First-principles data

AlPt2Ti (No. 123) | r²SCAN | cell volume V (4 atoms) 59.08 Å³
LuAP (No. 8) | MACE-MPA-0 (machine-learned potential) | cell volume V (20 atoms) 239.2 Å³
AlCuGeSiAs4 (No. 82) | HSE06 | cell volume V 346.9 Å³ | number of formula units Z 2
SnCa2Ge3O9 (No. 2) | r²SCAN | cell volume V 428.7 Å³ | number of formula units Z 2
C6H6Cl2CuN4 (P-1) | r²SCAN+rVV10 | cell volume V (38 atoms) 445.4 Å³
Nb2AgLiN3F3 (No. 5) | GGA-PBEsol | cell volume V 257.7 Å³ | number of atoms in the cell 20 | volume per atom 12.88 Å³
C3Cl3BrN2S3 (No. 11) | r²SCAN+D3(BJ) | cell volume V 513.6 Å³ | number of atoms in the cell 24
alpha-ThC2 (C2/c) | PET-MAD (a learned potential that was trained on r²SCAN), at its own relaxed structure and not DFT's | cell volume V (Z = 4) 182.9 Å³
Mg2Cu4SiGeSe7S (No. 6) | GGA-PBEsol | cell volume V 345.0 Å³ | number of formula units Z 1 | volume per atom 21.56 Å³
Ho2Ba3O6 (No. 63) | HSE06 | cell volume V 776.2 Å³ | number of formula units Z 4
Si3PH6 (No. 199) | r²SCAN | cell volume V 3614 Å³ | number of atoms in the cell 80
Al2S2Te (No. 109) | B1WC | cell volume V (20 atoms) 494.0 Å³
AgHf6Sb2 (No. 189) | SevenNet-l3i5 (machine-learned potential) | cell volume V (9 atoms) 196.2 Å³
AgMg2Li (No. 225) | r²SCAN | cell volume V (Z = 4) 293.0 Å³
GaRh3As (No. 129) | r²SCAN | cell volume V 147.6 Å³ | number of formula units Z 2
RuCu3F7 (No. 8) | SevenNet-l3i5 (machine-learned potential) | cell volume V (22 atoms) 284.5 Å³
La2Mn5B4 (Fmmm) | GGA-PBEsol | cell volume V 557.3 Å³ | number of atoms in the cell 44
orthorhombic AgCsCl2 | r²SCAN | cell volume V 481.9 Å³ | number of atoms in the cell 16
C6H11I3N2 (P-1) | r²SCAN+rVV10 | cell volume V (Z = 2) 590.5 Å³
ZnAu2MgBa (No. 119) | optB86b-vdW | cell volume V (Z = 2) 236.7 Å³
CuSc6P2 (No. 189) | LDA (remark: doubtful) | cell volume V (9 atoms) 160.6 Å³
elpasolite Cs2KInF6 (Fm-3m) | LDA | cell volume V 740.1 Å³ | number of atoms in the cell 40
Cd3Sb2 (No. 224) | GGA-PBEsol | cell volume V (Z = 2) 298.1 Å³
PbSnCu4Te6 (No. 8) | HSE06 | cell volume V (Z = 2) 706.7 Å³